With r²SCAN, we obtain for O9Rb2Si3Zr (space group P6_3/m, hexagonal) (temperature: 300) a lattice contribution to the thermal conductivity at 300 K, maximized over direction (Boltzmann equation, r2SCAN functional) of 1.98 W m-1 K-1, a directionally averaged lattice thermal conductivity κl at 300 K for a monoisotopic composition (Peierls–Boltzmann equation, r2SCAN) of 1.74 W m-1 K-1, a relative weight of four-phonon processes in the scattering of heat-conducting phonons at 300 K (r2SCAN Boltzmann transport) of 18.9 %, a phonon mean-free-path at a normalised accumulated thermal conductivity of 0.5 at 300 K (Peierls–Boltzmann equation, r²SCAN) of 12.9 nm, a BTE-calculated LTC along the a axis at 300 K using r2SCAN of 1.60 W m-1 K-1 and a b-axis κl at T = 300 K obtained by solving the BTE with the r²SCAN functional of 1.60 W m-1 K-1. Calculations on SrIn2As2 (strontium indium arsenide) (space group R-3m, rhombohedral) (temperature: 300) with r²SCAN (remark: without scattering by electrons) yield a lattice contribution to the thermal conductivity at 300 K, maximized over direction (Boltzmann equation, r2SCAN functional) of 6.07 W m-1 K-1, a directionally averaged lattice thermal conductivity κl at 300 K for a monoisotopic composition (Peierls–Boltzmann equation, r2SCAN) of 5.80 W m-1 K-1, a BTE-calculated LTC along the a axis at 300 K using r2SCAN of 6.07 W m-1 K-1, a b-axis κl at T = 300 K obtained by solving the BTE with the r²SCAN functional of 6.07 W m-1 K-1 and a c-axis κ_lat at 300 K from first-principles Boltzmann transport (r²SCAN) of 5.21 W m-1 K-1.